Computed values

- ferroelectric LiTaO3 [R3c]: DFT (PBEsol) (remark: without LO-TO splitting) highest-frequency Γ mode without LO–TO splitting 906 cm-1
- ordered Sc0.5In0.5N [Cmmm]: PET-OMAD-S (machine-learned potential) (remark: without LO-TO splitting) highest-frequency Γ mode without LO–TO splitting 547 cm-1
- TbRu2B2 [I4/mmm], on the lattice of TbFe2B2: DFT (PBEsol) (remark: without LO-TO splitting) highest-frequency Γ mode without LO–TO splitting 537 cm-1
- MnFe2CoNi2 [P4mm]: MEAM (force field) (remark: without LO-TO splitting) highest-frequency Γ mode without LO–TO splitting 262 cm-1
- C4H14Al2N2O10P2 [P21/c]: r2SCAN+rVV10 (remark: without LO-TO splitting) highest-frequency Γ mode without LO–TO splitting 3800 cm-1
- WPtCd [P4/nmm]: MACE-MPA-0 (machine-learned potential) (remark: without LO-TO splitting) highest-frequency Γ mode without LO–TO splitting 156 cm-1
- stannite Cu2ZnSiSe4: r2SCAN meta-GGA (remark: without LO-TO splitting) highest-frequency Γ mode without LO–TO splitting 403 cm-1
- Ti5WO13 [P-1]: HSE06 hybrid DFT (remark: without LO-TO splitting) highest-frequency Γ mode without LO–TO splitting 993 cm-1
- ordered Bi2Se2.5S0.5 [C2/m]: r2SCAN+rVV10 (remark: has imaginary modes; without LO-TO splitting) highest-frequency Γ mode without LO–TO splitting 205 cm-1
- Ba3Mn2O5 [Immm], on the lattice of Ba3Cu2O5: DFT (PBEsol) (remark: without LO-TO splitting) highest-frequency Γ mode without LO–TO splitting 538 cm-1
- Sr2CdPSb [Cmc2_1]: HSE06 hybrid DFT (remark: without LO-TO splitting) highest-frequency Γ mode without LO–TO splitting 233 cm-1
- VRuNi [P-6m2]: r2SCAN meta-GGA (remark: without LO-TO splitting) highest-frequency Γ mode without LO–TO splitting 287 cm-1